Computed values

With r2SCAN+D3(BJ), we obtain for Bi2S2Te (C2/m) an atomic volume of 28.9 Å3/atom.
With MN12-SX, we obtain for inverse perovskite Sr3GeO (Pnma, No. 62) (under 6 GPa) a n(193 nm) of 1.347 and an optical extinction coefficient at a wavelength of 193 nm of 1.368.